Computed values

| Compound | Symmetry | Theory | Remark | Result |
|---|---|---|---|---|
| CrB-type SiY | Cmcm, No. 63 | PBEsol | - | conventional cell volume (8 atoms) 168.5 Å³ |
| Au₂CdSe₂SiTe₂ | Fmm2, No. 42 | PBEsol | - | volume of the unit cell (32 atoms) 878.4 Å³; volume per atom 27.45 Å³ |
| Ir₂PbSc | Fm3̄m, No. 225 | r2SCAN | - | cell volume (Z = 4) 280.3 Å³ |
| PdS₃₅W₁₈ | P3m1, No. 156 | vdW-DF3-opt2 | - | cell volume (Z = 1) 957.4 Å³ |
| Ba3PuO6 | P21/c | r2SCAN | - | volume of the unit cell (Z = 2) 364.8 Å³ |
| ClCuI₂ | P2₁/m, No. 11 | SevenNet-l3i5 (machine-learned potential) | - | volume of the conventional unit cell (8 atoms) 261.0 Å³ |
| La2AgCu | Amm2 | HSE06 | - | unit cell volume (8 atoms) 220.8 Å³ |
| AgTi₂ | I4/mmm, No. 139 | WC | - | cell volume V 100.1 Å³; number of atoms in the cell 6 |
| BCo₂ScSi | Fmm2, No. 42 | r2SCAN+rVV10 | - | unit cell volume (Z = 4) 230.5 Å³; volume per atom 11.53 Å³ |
| Li2BaSrH6 | Fm-3m | r2SCAN | - | unit cell volume (40 atoms) 476.0 Å³; volume per atom 11.90 Å³ |
| Ba₂O₉SrZr₃ | P4/mmm, No. 123 | SevenNet-l3i5+D3(BJ) (machine-learned potential) | - | unit cell volume 224.2 Å³; number of atoms in the cell 15 |
| Ag2Se | Pn-3m | PBE | - | conventional cell volume 190.2 Å³; number of formula units Z 2 |
| half-Heusler HfNiSn | F4̄3m, No. 216 | PBEsol | - | conventional cell volume (Z = 4) 219.7 Å³; volume per atom 18.31 Å³ |
| Bi₃Pt₂Sb | R3̄, No. 148 | r2SCAN | - | volume of the unit cell (hexagonal axes) 903.6 Å³; number of atoms in the cell 36 |
| AcGaOS₂ | Pbcm, No. 57 | r2SCAN | - | unit-cell volume 396.4 Å³; number of formula units Z 4 |
| AlGa₃N₂PSb | Cm, No. 8 | optB88-vdW | - | conventional cell volume 284.6 Å³; number of formula units Z 2 |
| Co₂Fe₃Pd | P4/mmm, No. 123 | PBE | - | cell volume 73.68 Å³; number of formula units Z 1 |
| Ag₂AuGa₆Pd | P2, No. 3 | r2SCAN | - | unit-cell volume 178.0 Å³; number of atoms in the cell 10; volume per atom 17.80 Å³ |
| GeMgN₂ | P3m1, No. 156 | PET-OMat-S (machine-learned potential) | - | unit cell volume (Z = 1) 49.34 Å³; volume per atom 12.34 Å³ |
| Al3NO7 | R3m | HSE06 | - | cell volume V (hexagonal axes) 339.5 Å³; number of formula units Z 3 |
| CdCu₂Se₄Si | I4̄, No. 82 | PET-MAD-S 1.6 (machine-learned potential) | - | unit-cell volume 360.3 Å³; number of formula units Z 2 |
| AsGa₂In₂P₃ | R3m, No. 160 | PBE | - | cell volume (hexagonal axes) 584.8 Å³; number of formula units Z 3; volume per atom 24.37 Å³ |
| Si₆V₂W | C222, No. 21 | HSE06 | - | conventional cell volume 228.9 Å³; number of formula units Z 2 |
| AsLiPb | P4/nmm, No. 129 | r2SCAN | - | unit cell volume 132.6 Å³; number of formula units Z 2 |
| rock-salt MgSe | - | PET-MAD-S 1.6 (machine-learned potential) | - | unit cell volume (Z = 4) 164.2 Å³ |
| H₃LiO₂ | C2/m, No. 12 | PBEsol+D3 | - | volume of the unit cell (24 atoms) 166.6 Å³ |
| AlFeNiTi | F4̄3m, No. 216 | r2SCAN | doubtful | volume of the unit cell (Z = 4) 199.0 Å³; volume per atom 12.44 Å³ |
| AgAl₄Ca | F4̄3m, No. 216 | PBEsol | - | cell volume V (24 atoms) 463.4 Å³ |
| C₃GeSi₃Sn | Pm, No. 6 | PET-MAD-S 1.6 (machine-learned potential) | - | unit cell volume (8 atoms) 122.1 Å³ |
| BaO₆PbZr₂ | I4̄2m, No. 121 | MACE-MPA-0 (machine-learned potential) | - | cell volume 300.1 Å³; number of formula units Z 2 |
| tetradymite-type Sb2SeTe2 | R-3m | rev-vdW-DF2 | - | unit cell volume (hexagonal axes, Z = 3) 462.3 Å³ |
| hexagonal close-packed Zn | - | PBE+D3(BJ) | - | cell volume 28.50 Å³; number of atoms in the cell 2; volume per atom 14.25 Å³ |